## Ir(111) on a CaF$_{2}$(111) substrate
r2SCAN+rVV10 results
remark: this method failed a lab check: a work of adhesion's change between two substrates
work of separation: 0.54 J/m²
work of adhesion (at most twice the metal's surface energy): 0.54 J/m²
contact angle: 144 degrees

## Fm-3m YSb(100) on Fm-3m KCl(100)
r2SCAN+rVV10 results
remark: this method failed a lab check: work of separation
work of separation: 0.604 J/m²

## rhombohedral MoS$_{2}$(0001) on MgSiN$_{2}$(010)
r2SCAN+rVV10 results
work of separation: 0.376 J/m²
shortest distance across: 2.85 Å
interface dipole: -0.00813 eV

## cubic CdS(110) on BaMg$_{2}$Sb$_{2}$(0001)
r2SCAN+rVV10 results
work of separation: 0.825 J/m²
shortest distance across: 2.40 Å
interface dipole: 1.34 eV

## AuSn(10$\bar{1}$1) on V$_{2}$O$_{5}$(001)
r2SCAN+rVV10 results
remark: this method failed a lab check: work of separation
work of separation: 0.807 J/m²

## Li$_{3}$TaO$_{4}$(001) on MgGeAs$_{2}$(001)
r2SCAN+rVV10 results
work of separation: 0.84 J/m²
shortest distance across: 2.02 Å
interface dipole: -2.05 eV

## TaSi$_{2}$(0001) on Pd(111)
r2SCAN+rVV10 results
work of separation: 5.20 J/m²
shortest distance across: 2.45 Å
contact potential: -1.09 eV

## Ga(010) on a tetragonal zirconia-structured HfO$_{2}$(001) substrate
r2SCAN+rVV10 results
remark: this method failed a lab check: a work of adhesion's change between two substrates
work of separation: 0.90 J/m²
work of adhesion (at most twice the metal's surface energy): 0.90 J/m²
contact angle: 109 degrees

## ZrTe$_{3}$(001) on Ti$_{2}$C(100)
r2SCAN+rVV10 results
work of separation: 1.98 J/m²
shortest distance across: 2.67 Å
contact potential: 0.994 eV

## VIr$_{3}$(110) on Nb(110)
r2SCAN+rVV10 results
work of separation: 6.14 J/m²
shortest distance across: 2.58 Å
contact potential: 0.04 eV

## I-4 ZnAl2Se4(001) on Fd-3m Ge(100), fit 2
r2SCAN+rVV10 results
work of separation: 0.748 J/m²
shortest distance across: 2.46 Å
interface dipole: 1.68 eV

## PbSe(100) on FeGa$_{3}$(001)
r2SCAN+rVV10 results
work of separation: 1.02 J/m²
shortest distance across: 2.46 Å
interface dipole: 0.02 eV

## SrPd$_{2}$(111) on CuS(0001)
r2SCAN+rVV10 results
work of separation: 1.83 J/m²
shortest distance across: 2.29 Å
contact potential: -2.80 eV

## Pm-3m NbIr3(111) on C2/c Ta2O5(100)
r2SCAN+rVV10 results
remark: this method failed a lab check: work of separation
work of separation: 1.99 J/m²

## CoSi(100) on LaSn$_{3}$(100)
r2SCAN+rVV10 results
work of separation: 2.27 J/m²
shortest distance across: 2.43 Å
contact potential: 1.28 eV

## SrPd$_{2}$(100) on Si(100)
r2SCAN+rVV10 results
remark: this method failed a lab check: work of separation
work of separation: 2.75 J/m²

## NiMnSb(100) on TiAlN$_{2}$(001) [rock salt (100)]
r2SCAN+rVV10 results
work of separation: 3.78 J/m²
shortest distance across: 1.89 Å
contact potential: 2.22 eV

## YSb(100) on SrS(100), fit 2
r2SCAN+rVV10 results
remark: this method failed a lab check: work of separation
work of separation: 0.426 J/m²

## CoAl(110) on Fe(110)
r2SCAN+rVV10 results
work of separation: 5.64 J/m²
shortest distance across: 2.44 Å
contact potential: -0.0311 eV

## In(101) on Co$_{2}$FeAl(100)
r2SCAN+rVV10 results
work of separation: 2.88 J/m²
shortest distance across: 2.59 Å
contact potential: -0.180 eV

## TiAlN$_{2}$(001) [rock salt (100)] on TaS$_{3}$(10$\bar{2}$)
r2SCAN+rVV10 results
work of separation: 0.96 J/m²
shortest distance across: 2.38 Å
contact potential: -2.92 eV

## Pm-3m LaPd3(110) on R-3m CaGa2As2(11-20)
r2SCAN+rVV10 results
remark: this method failed a lab check: work of separation
work of separation: 2.40 J/m²

## BaHfN$_{2}$(001) on Ba$_{3}$As$_{2}$O$_{8}$(0001)
r2SCAN+rVV10 results
work of separation: 0.61 J/m²
shortest distance across: 2.83 Å
interface dipole: 0.49 eV

## Ni$_{2}$B(110) on Sr$_{2}$PdO$_{3}$(001)
r2SCAN+rVV10 results
remark: this method failed a lab check: work of separation
work of separation: 2.10 J/m²

## YMg(111) on Ti$_{5}$Al$_{2}$C$_{3}$(0001)
r2SCAN+rVV10 results
work of separation: 2.90 J/m²
shortest distance across: 2.88 Å
contact potential: -1.64 eV

## BaTe(100) on BaTe$_{3}$(001)
r2SCAN+rVV10 results
work of separation: 0.331 J/m²
shortest distance across: 3.10 Å
interface dipole: -0.796 eV

## P6422 TaSi2(0001) on P21/c As2Se3(010)
r2SCAN+rVV10 results
remark: this method failed a lab check: work of separation
work of separation: 1.48 J/m²

## P4/mmm TiAl(101) on P63/mmc InGaO3(0001)
r2SCAN+rVV10 results
remark: this method failed a lab check: work of separation
work of separation: 3.22 J/m²

## Ag(001) on Mo2N(101) (anti-anatase structure)
r2SCAN+rVV10 results
work of separation: 2.01 J/m²
work of adhesion (at most twice the metal's surface energy): 2.01 J/m²
contact angle: 56 degrees
spacing: 2.03 Å

## Au(111) on Si(111), fit 2
r2SCAN+rVV10 results
remark: this method failed a lab check: work of separation
work of separation: 2.68 J/m²

## BeO(10$\bar{1}$0) on FeAs$_{2}$(010)
r2SCAN+rVV10 results
work of separation: 0.351 J/m²
shortest distance across: 2.51 Å
interface dipole: -0.0871 eV

## Fm-3m PbSe(111) on P41212 TeO2(110)
r2SCAN+rVV10 results
work of separation: 0.75 J/m²
shortest distance across: 2.30 Å
interface dipole: 0.29 eV